MgHgTe2 (Pmn21) by r2SCAN and r2SCAN+rVV10 (remark: signs depend on the cell's orientation) => EO coefficient r13 11.7 pm/V, EO coefficient r51 10.8 pm/V, EO coefficient r23 -8.20 pm/V, EO coefficient r42 -7.65 pm/V, EO coefficient r33 1.01 pm/V
SrZrSi2O7 (No. 5) by DFT-r2SCAN (remark: signs depend on the cell's orientation) => EO coefficient r41 2.76 pm/V, EO coefficient r43 -1.95 pm/V, EO coefficient r32 -1.62 pm/V, EO coefficient r22 1.28 pm/V, EO coefficient r52 1.05 pm/V, EO coefficient r63 0.87 pm/V